First-principles data

- Mg7OsBe8Si16P32 (P1, #1): r2SCANh volume of the conventional unit cell (64 atoms) 1187 Å³
- CaO (P6_3mc, #186): rev-vdW-DF2 unit cell volume 133.6 Å³, number of formula units Z 4, volume per atom 16.70 Å³
- CaIn2Te4 (I422, #97): DFT-PBEsol unit cell volume 455.6 Å³, number of formula units Z 2
- PbAg2S2 (P-3m1, #164): DFT-PBEsol unit-cell volume 106.5 Å³, number of formula units Z 1
- ZnBe2N2 (I4/mmm): DFT-r2SCAN cell volume (10 atoms) 100.6 Å³, volume per atom 10.06 Å³
- Cs4CaNp3O12 (Im-3m): DFT-r2SCAN volume of the unit cell 675.6 Å³, number of formula units Z 2, volume per atom 16.89 Å³
- ordered InAs0.8Sb0.2 (R3m, #160): DFT-PBEsol cell volume (hexagonal axes) 883.4 Å³, number of atoms in the cell 30
- ordered Sr0.875Ca0.125 (Fm-3m, #225): DFT-PBE unit cell volume (32 atoms) 1698 Å³